[r²SCAN+U] Mn2CrSbO6 (P21/c): lattice vibrational free energy at 50 K = 66 meV per atom, lattice vibrational free energy at 100 K = 65 meV per atom, lattice vibrational free energy at 200 K = 56 meV per atom, lattice vibrational free energy at 298 K = 41 meV per atom, lattice vibrational free energy at 600 K = -44 meV per atom, lattice vibrational free energy at 1000 K = -212 meV per atom